Simulation summary

Ta3Al5 [Cmmm] | SevenNet-0 (machine-learned potential) (remark: without LO-TO splitting) | highest phonon wavenumber at q = 0 (without LO–TO splitting) 331 1/cm
cubic Ca1 In5 O8 [F-43m, No. 216], at 5 GPa | MS-B86bl | theoretical band gap Eg 0.0 eV
trigonal Ba3 O9 Ru2 Sc1 [P-3m1, No. 164] | r2SCAN | per-atom electron population of the occupied O(2p) states 5.0 | band center ε_2p − EF of occupied O states -3.59 eV
trigonal Ac1 As2 Cs3 O6 [P-3m1, No. 164] | r2SCAN shifted to the HSE06 gap | direct absorption edge (α = 1 μm⁻¹) 4.64 eV | theoretical absorption onset energy minus bandgap 0.09 eV | direct absorption edge (α = 10 μm⁻¹) 4.73 eV | direct absorption coefficient at 589 nm 0.00 per μm | η_max of an ideal 0.5 μm thick solar cell (direct transitions only) 0.0 %
LaCrAl4 [Pmma] | r2SCAN | shortest Cr–Al bond length 2.45 angstrom | shortest La–Cr bond length 2.95 angstrom
orthorhombic O5 Pd2 Ti1 Tl1 [Cmmm, No. 65] | r2SCAN | formation enthalpy -1.5 eV per atom
melt-quenched amorphous Ge28Sb17Se55 | r2SCAN+rVV10 (remark: a learned potential made the glass) | mean Z*_Ge 2.19 e | mean Z*_Sb 2.45 e | mean Z*_Se -1.88 e
orthorhombic Al1 N1 O1 Zn1 [Pmc2_1, No. 26] | r2SCAN | Pugh ratio (K/G) 2.17 | longitudinal acoustic velocity 7.77 km s⁻¹ | transverse speed of sound 4.15 km s⁻¹ | vm 4.64 km s⁻¹ | θ_Debye 620 K | glass limit of κ_lat 1.8 W m⁻¹ K⁻¹